DFT results

Task: estimate the MACE-MPA-0+D3(BJ) (machine-learned potential) result for beta-sodium thioantimonate.
Answer: volume of the conventional unit cell (Z = 2) 355.5 Å³

Task: estimate the PBEsol result for Ba5Bi2OSe (space group P4/mmm).
Answer: volume of the conventional unit cell 329.4 Å³ and number of formula units Z 1

Task: estimate the PET-OMat-S (machine-learned potential) result for Y4Sc3 (space group I4/mmm).
Answer: unit cell volume (14 atoms) 405.4 Å³

Task: estimate the PBEsol result for AlIn3P2As2 (space group Pm).
Answer: unit cell volume (8 atoms) 202.4 Å³

Task: estimate the PET-OMat-S+D3(BJ) (machine-learned potential) result for InGa4P4As (space group R3m).
Answer: unit cell volume (hexagonal axes) 653.1 Å³, number of formula units Z 3 and volume per atom 21.77 Å³

Task: estimate the r2SCAN result for tapiolite iron(II) tantalate.
Answer: unit cell volume (18 atoms) 207.7 Å³

Task: estimate the PBEsol result for Cs2PbSnI4Br2 (space group Pmmm).
Answer: unit-cell volume 448.1 Å³, number of atoms in the cell 10 and volume per atom 44.81 Å³

Task: estimate the PET-OMat-S (machine-learned potential) result for YSc4Ir5 (space group P4/mmm).
Answer: unit cell volume 174.9 Å³ and number of atoms in the cell 10

Q: What does r2SCAN give for VCu (space group P4/mmm)?
A: The unit-cell volume (2 atoms) is 26.82 Å³.

Task: estimate the r2SCAN result for half-Heusler ThRhSb.
Answer: unit cell volume 301.6 Å³ and number of atoms in the cell 12

Task: estimate the BLYP result for CmNi2 (space group Fd-3m).
Answer: unit-cell volume (24 atoms) 394.8 Å³ and volume per atom 16.45 Å³

Q: What does r2SCAN+rVV10 give for Zr3Tl (space group Pm-3m)?
A: The cell volume V (4 atoms) is 88.44 Å³.